Simulation summary

We ran r2SCAN on LaGaSi (I4_1md, no. 109) and found that its unit cell volume is 269.5 Å³ and its number of formula units Z is 4.

We ran SevenNet-l3i5 (machine-learned potential) on Fe4Pt6CoNi (P4/mmm, no. 123) and found that its unit cell volume (Z = 2) is 328.2 Å³.

We ran optB86b-vdW on TlBi3Te2I6 (C2, no. 5) and found that its unit cell volume (48 atoms) is 1992 Å³ and its volume per atom is 41.50 Å³.

When bismuth tetrathiophosphate (Ibca, no. 73) is calculated with PBE+D3, the unit cell volume is 2215 Å³ and the number of atoms in the cell is 96.

We ran MACE-MPA-0 (machine-learned potential) on CoNi3Cu4 (Cmm2, no. 35) and found that its unit cell volume (Z = 2) is 182.9 Å³.

We ran r2SCAN+rVV10 on antimony(III) phosphate (P2_1/m, no. 11) and found that its unit cell volume (Z = 2) is 161.4 Å³ and its volume per atom is 13.45 Å³.

When ordered Cd0.125Hg0.375Mg0.5S0.25Se0.75 (Cm, no. 8) is calculated with PET-OMAD-S (machine-learned potential), the unit cell volume (32 atoms) is 847.4 Å³.

When K4SrNp3O12 (Im-3m, no. 229) is calculated with r2SCAN, the unit cell volume is 644.4 Å³, the number of formula units Z is 2 and the volume per atom is 16.11 Å³.

We ran r2SCAN+rVV10 on BaHf(BO3)2 (R-3, no. 148) and found that its unit cell volume (hexagonal axes, 30 atoms) is 384.6 Å³.

When aluminum oxide chloride (Pmmn, no. 59) is calculated with PBE0, the unit cell volume (Z = 2) is 100.3 Å³.

When KAlTe2 (Cccm, no. 66) is calculated with PBEsol, the unit cell volume is 554.7 Å³, the number of atoms in the cell is 16 and the volume per atom is 34.67 Å³.

When In8Te12S3 (C2/c) is calculated with r2SCAN+rVV10, the unit cell volume is 2973 Å³ and the number of atoms in the cell is 92.